Computed values

Zr2Pt9In [P4/mmm]
functional: r2SCAN
states at the Fermi level per eV per atom of its element (Zr 4d): 0.082
states at the Fermi level per eV per atom of its element (Pt 5d): 0.40
states at the Fermi level per eV per atom of its element (In 5s): 0.015
states at the Fermi level per eV per atom of its element (In 5p): 0.063

InGa3Sn2 [Cmcm]
functional: r2SCAN
states at the Fermi level per eV per atom of its element (In 5s): 0.11
states at the Fermi level per eV per atom of its element (In 5p): 0.29
states at the Fermi level per eV per atom of its element (Ga 4s): 0.080
states at the Fermi level per eV per atom of its element (Ga 4p): 0.28
states at the Fermi level per eV per atom of its element (Sn 5s): 0.079
states at the Fermi level per eV per atom of its element (Sn 5p): 0.41

MgHf2Pd9 [P4/mmm]
functional: r2SCAN
states at the Fermi level per eV per atom of its element (Hf 5d): 0.38
states at the Fermi level per eV per atom of its element (Pd 4d): 0.31

La3AuAl3Ge2 [P-62m]
functional: r2SCAN
states at the Fermi level per eV per atom of its element (La 5d): 0.64
states at the Fermi level per eV per atom of its element (La 4f): 0.083
states at the Fermi level per eV per atom of its element (Au 5d): 0.19
states at the Fermi level per eV per atom of its element (Al 3p): 0.33
states at the Fermi level per eV per atom of its element (Ge 4s): 0.030
states at the Fermi level per eV per atom of its element (Ge 4p): 0.26

ZrNi4In [F-43m]
functional: r2SCAN
states at the Fermi level per eV per atom of its element (Zr 4d): 0.51
states at the Fermi level per eV per atom of its element (Ni 3d): 0.76
states at the Fermi level per eV per atom of its element (In 5s): 0.027
states at the Fermi level per eV per atom of its element (In 5p): 0.58

Ba2Mg3In4Ga [P-4m2]
functional: r2SCAN
states at the Fermi level per eV per atom of its element (Ba 5d): 0.49
states at the Fermi level per eV per atom of its element (In 5s): 0.039
states at the Fermi level per eV per atom of its element (In 5p): 0.51
states at the Fermi level per eV per atom of its element (Ga 4s): 0.043
states at the Fermi level per eV per atom of its element (Ga 4p): 0.19

Pt11In5 [P2/m]
functional: r2SCAN
states at the Fermi level per eV per atom of its element (Pt 5d): 0.51
states at the Fermi level per eV per atom of its element (In 5s): 0.085
states at the Fermi level per eV per atom of its element (In 5p): 0.11

Fr2NaMnAs2 [Ibam]
functional: r2SCAN+rVV10
states at the Fermi level per eV per atom of its element (Mn 3d): 0.18
states at the Fermi level per eV per atom of its element (As 4s): 0.017
states at the Fermi level per eV per atom of its element (As 4p): 0.39

Zr2Cr4Si5 [Ibam]
functional: r2SCAN
states at the Fermi level per eV per atom of its element (Zr 4d): 0.60
states at the Fermi level per eV per atom of its element (Cr 3d): 0.79
states at the Fermi level per eV per atom of its element (Si 3p): 0.098

Zr4NiRu3 [Pmmm]
functional: r2SCAN
states at the Fermi level per eV per atom of its element (Zr 4d): 0.34
states at the Fermi level per eV per atom of its element (Ni 3d): 0.42
states at the Fermi level per eV per atom of its element (Ru 4d): 0.20

Nb6Sn5 [Immm]
functional: r2SCAN
states at the Fermi level per eV per atom of its element (Nb 4d): 0.76
states at the Fermi level per eV per atom of its element (Sn 5s): 0.017
states at the Fermi level per eV per atom of its element (Sn 5p): 0.13

Sc2AlGe2 [C2/m]
functional: r2SCAN
states at the Fermi level per eV per atom of its element (Sc 3d): 0.57
states at the Fermi level per eV per atom of its element (Al 3p): 0.13
states at the Fermi level per eV per atom of its element (Ge 4s): 0.011
states at the Fermi level per eV per atom of its element (Ge 4p): 0.12

BaPd2Au10 [Fmmm]
functional: r2SCAN
states at the Fermi level per eV per atom of its element (Ba 5d): 0.25
states at the Fermi level per eV per atom of its element (Pd 4d): 0.34
states at the Fermi level per eV per atom of its element (Au 5d): 0.080

La2Cu2P3 [C2/m]
functional: r2SCAN
states at the Fermi level per eV per atom of its element (La 5d): 0.030
states at the Fermi level per eV per atom of its element (La 4f): 0.010
states at the Fermi level per eV per atom of its element (Cu 3d): 0.013
states at the Fermi level per eV per atom of its element (P 3p): 0.024

NaMo6Se8 [R-3]
functional: r2SCAN
states at the Fermi level per eV per atom of its element (Mo 4d): 0.89
states at the Fermi level per eV per atom of its element (Se 4p): 0.38

Sc2TiNi4Ge4 [Immm]
functional: r2SCAN
states at the Fermi level per eV per atom of its element (Sc 3d): 0.58
states at the Fermi level per eV per atom of its element (Ti 3d): 1.29
states at the Fermi level per eV per atom of its element (Ni 3d): 0.62
states at the Fermi level per eV per atom of its element (Ge 4s): 0.015
states at the Fermi level per eV per atom of its element (Ge 4p): 0.29

CaAg6O8 [Fm-3m]
functional: r2SCAN
states at the Fermi level per eV per atom of its element (Ag 4d): 0.49
states at the Fermi level per eV per atom of its element (Ca 3d): 0.073
states at the Fermi level per eV per atom of its element (O 2p): 0.48

SrIr2Zn9 [I4_1/amd]
functional: r2SCAN
states at the Fermi level per eV per atom of its element (Sr 4d): 0.56
states at the Fermi level per eV per atom of its element (Ir 5d): 0.51
states at the Fermi level per eV per atom of its element (Zn 3d): 0.010

ZrTi3Nb [C2/m]
functional: r2SCAN
states at the Fermi level per eV per atom of its element (Zr 4d): 1.14
states at the Fermi level per eV per atom of its element (Ti 3d): 1.25
states at the Fermi level per eV per atom of its element (Nb 4d): 0.90

Ti6WRh5 [Cmmm]
functional: r2SCAN
states at the Fermi level per eV per atom of its element (Ti 3d): 0.98
states at the Fermi level per eV per atom of its element (W 5d): 0.25
states at the Fermi level per eV per atom of its element (Rh 4d): 0.75

Co2SeS3 [P-3m1]
functional: r2SCAN+rVV10
states at the Fermi level per eV per atom of its element (Co 3d): 0.78
states at the Fermi level per eV per atom of its element (Se 4p): 0.94
states at the Fermi level per eV per atom of its element (S 3p): 0.55

Ag8Te [I4/mmm]
functional: r2SCAN
states at the Fermi level per eV per atom of its element (Ag 4d): 0.041
states at the Fermi level per eV per atom of its element (Te 5s): 0.020
states at the Fermi level per eV per atom of its element (Te 5p): 0.47

Ba5Ag2AuO [Cmc2_1]
functional: r2SCAN
states at the Fermi level per eV per atom of its element (Ba 5d): 0.74
states at the Fermi level per eV per atom of its element (Ag 4d): 0.016
states at the Fermi level per eV per atom of its element (Au 5d): 0.018
states at the Fermi level per eV per atom of its element (O 2p): 0.069

Zr3FePd12 [P4/mmm]
functional: r2SCAN
states at the Fermi level per eV per atom of its element (Zr 4d): 0.12
states at the Fermi level per eV per atom of its element (Fe 3d): 0.43
states at the Fermi level per eV per atom of its element (Pd 4d): 0.023